{"compound": "Nb₃O₂₄Y₁₁", "space_group": "P1", "method": "r2SCAN", "remark": "signs depend on the cell's orientation", "r33 (ionic) [pm/V]": 2.99, "r43 (ionic) [pm/V]": 2.34, "r32 (ionic) [pm/V]": 2.00, "r41 (ionic) [pm/V]": -1.65, "r11 (ionic) [pm/V]": -1.28, "r22 (ionic) [pm/V]": 1.38}
{"compound": "TaRhSn", "space_group": "F-43m", "method": "r2SCAN", "remark": "signs depend on the cell's orientation", "r41 (ionic) [pm/V]": -0.94}
{"compound": "NaYMgWO6", "space_group": "P21", "method": "r2SCAN", "remark": "signs depend on the cell's orientation", "r12 (ionic) [pm/V]": 1.87, "r41 (ionic) [pm/V]": -0.69, "r52 (ionic) [pm/V]": -0.53, "r32 (ionic) [pm/V]": 0.51, "r61 (ionic) [pm/V]": 0.10, "r22 (ionic) [pm/V]": 0.46}
{"compound": "CaAl₂O₄ (monocalcium aluminate)", "space_group": "P2₁", "method": "r2SCAN", "remark": "signs depend on the cell's orientation", "r22 (ionic) [pm/V]": -1.23, "r12 (ionic) [pm/V]": -0.77, "r32 (ionic) [pm/V]": -0.52, "r52 (ionic) [pm/V]": 0.56, "r41 (ionic) [pm/V]": -0.18, "r61 (ionic) [pm/V]": 0.16}
{"compound": "Ca₂O₆SbY", "space_group": "R3", "method": "r2SCAN", "remark": "signs depend on the cell's orientation", "r33 (ionic) [pm/V]": 1.81, "r22 (ionic) [pm/V]": -0.22, "r41 (ionic) [pm/V]": 0.15, "r11 (ionic) [pm/V]": 0.13, "r51 (ionic) [pm/V]": -0.05, "r13 (ionic) [pm/V]": 0.10}
{"compound": "alpha-quartz-type gallium arsenate", "method": "r2SCAN", "remark": "signs depend on the cell's orientation", "r11 (ionic) [pm/V]": -0.26, "r41 (ionic) [pm/V]": -0.02}
{"compound": "Cd2ZnTe3", "space_group": "Cc", "method": "r2SCAN and r2SCAN+rVV10", "remark": "signs depend on the cell's orientation", "r33 (ionic) [pm/V]": -0.61, "r11 (ionic) [pm/V]": 0.41, "r21 (ionic) [pm/V]": -0.43, "r62 (ionic) [pm/V]": -0.40, "r23 (ionic) [pm/V]": 0.32, "r42 (ionic) [pm/V]": 0.27}
{"compound": "La4NS3Cl3", "space_group": "P63mc", "method": "r2SCAN", "remark": "signs depend on the cell's orientation", "r33 (ionic) [pm/V]": -3.09, "r13 (ionic) [pm/V]": 0.57, "r51 (ionic) [pm/V]": 0.06}